First-principles data

Formula; Symmetry; Theory; Result
AlB₂N₂P; I4̄m2; rev-vdW-DF2; cell volume V (Z = 2) 113.6 Å³
Mo₂W₈NbTa; P1̄; PBEsol; "cell volume V 190.6 Å³; number of formula units Z 1"